DFT results

1. cubic TiIr3(100)/cubic Mg3NF3(100) stack: r2SCAN+rVV10 (remark: this method failed a lab check: work of separation) ideal work of separation (W_sep) 1.48 J m-2
2. Pnma Sb2S3(101) on F-43m SiGe(110), fit 2: r2SCAN+rVV10 ideal work of separation (W_sep) 1.09 J m-2, shortest interfacial contact distance 2.14 angstrom, potential step due to the interface dipole 0.286 eV
3. orthorhombic tantalum(V) nitride (110)/α-B6O(01-12) stack: r2SCAN+rVV10 ideal work of separation (W_sep) 2.48 J m-2, shortest interfacial contact distance 1.49 angstrom, potential step due to the interface dipole -0.63 eV
4. hexagonal chromium aluminum carbide (0001)/hexagonal tungsten mononitride (0001) stack: r2SCAN+rVV10 ideal work of separation (W_sep) 7.72 J m-2, shortest interfacial contact distance 2.66 angstrom, contact potential difference (CPD) -0.60 eV
5. thallium(0001)/dititanium nitride (110) stack: r2SCAN+rVV10 separation work 2.14 J m-2, work of adhesion (capped at twice the metal surface energy) 0.94 J m-2, wetting angle θ 0 degrees, metal–substrate distance 1.66 angstrom
6. scandium trialuminide (111)/aluminum fluoride (01−12) stack: r2SCAN+rVV10 (remark: this method failed a lab check: a work of adhesion's change between two substrates) separation work 0.58 J m-2, work of adhesion (capped at twice the metal surface energy) 0.58 J m-2, wetting angle θ 128 degrees
7. hexagonal Ti2AlC(0001)/tetragonal boron arsenate (100) stack: r2SCAN+rVV10 (remark: this method failed a lab check: work of separation) ideal work of separation (W_sep) 4.89 J m-2
8. orthorhombic Sr3As4(010)/cubic silicon(100) stack: r2SCAN+rVV10 ideal work of separation (W_sep) 1.29 J m-2, shortest interfacial contact distance 2.37 angstrom, potential step due to the interface dipole -1.59 eV
9. I4/mmm Sr2TiO4(001) on Cmcm Sr2Ta2O7(010): r2SCAN+rVV10 ideal work of separation (W_sep) 1.23 J m-2, shortest interfacial contact distance 2.45 angstrom, potential step due to the interface dipole -1.17 eV
10. cubic barium oxide (100)/cubic cesium lead chloride (100) stack: r2SCAN+rVV10 ideal work of separation (W_sep) 0.696 J m-2, shortest interfacial contact distance 2.52 angstrom, potential step due to the interface dipole -2.27 eV
11. cubic scandium arsenide (100)/columbite calcium metaniobate (100) stack: r2SCAN+rVV10 (remark: this method failed a lab check: work of separation) ideal work of separation (W_sep) 0.48 J m-2
12. P-4m2 Ga2AsP(001) [zincblende (100)] on I41/amd In2S3(001): r2SCAN+rVV10 ideal work of separation (W_sep) 1.50 J m-2, shortest interfacial contact distance 2.26 angstrom, potential step due to the interface dipole -1.04 eV
13. Fm-3m Ag(100) on C2/m TaSb2(20-1): r2SCAN+rVV10 ideal work of separation (W_sep) 1.57 J m-2, shortest interfacial contact distance 2.66 angstrom, contact potential difference (CPD) -0.59 eV
14. rhombohedral nickel subsulfide (10-11)/tetragonal Zr3Te(100) stack: r2SCAN+rVV10 ideal work of separation (W_sep) 2.86 J m-2, shortest interfacial contact distance 2.49 angstrom, contact potential difference (CPD) 1.46 eV
15. ruthenium aluminide (110)/polar orthorhombic hafnia-structured zirconia(110) stack: r2SCAN+rVV10 (remark: this method failed a lab check: a work of adhesion's change between two substrates) separation work 1.76 J m-2, work of adhesion (capped at twice the metal surface energy) 1.76 J m-2, wetting angle θ 110 degrees
16. C2/m Al2O3(100) on F-43m SiGe(110): r2SCAN+rVV10 ideal work of separation (W_sep) 0.29 J m-2, shortest interfacial contact distance 1.71 angstrom, potential step due to the interface dipole -0.78 eV
17. hexagonal rhenium(10-10)/orthorhombic barium disilicate (100) stack: r2SCAN+rVV10 (remark: this method failed a lab check: work of separation) ideal work of separation (W_sep) 0.919 J m-2
18. Pm-3m ScAl3(100) on P42/mnm MgH2(100): r2SCAN+rVV10 (remark: this method failed a lab check: work of separation) ideal work of separation (W_sep) 0.99 J m-2
19. tetragonal AlGaAs2(001) [zincblende (100)]/trigonal titanium disulfide (0001) stack: r2SCAN+rVV10 ideal work of separation (W_sep) 0.37 J m-2, shortest interfacial contact distance 2.41 angstrom, potential step due to the interface dipole -0.76 eV
20. Fm-3m Pd(100) on R3c LiTaO3(11-20): r2SCAN+rVV10 (remark: this method failed a lab check: work of separation) ideal work of separation (W_sep) 1.28 J m-2
21. Pm-3m LaMg(111) on Fm-3m Au(111), fit 2: r2SCAN+rVV10 ideal work of separation (W_sep) 2.76 J m-2, shortest interfacial contact distance 2.71 angstrom, contact potential difference (CPD) -2.54 eV
22. D022 NbGa3(101)/hexagonal silver cobalt oxide (0001) stack: r2SCAN+rVV10 (remark: this method failed a lab check: work of separation) ideal work of separation (W_sep) 3.07 J m-2
23. P21/c LaTaO4(100) on I-42d CuGaSe2(110): r2SCAN+rVV10 ideal work of separation (W_sep) 0.783 J m-2, shortest interfacial contact distance 1.92 angstrom, potential step due to the interface dipole -1.61 eV
24. cubic barium sulfide (100)/pyroxene-type BiGaO3(100) stack: r2SCAN+rVV10 ideal work of separation (W_sep) 0.808 J m-2, shortest interfacial contact distance 2.56 angstrom, potential step due to the interface dipole -0.215 eV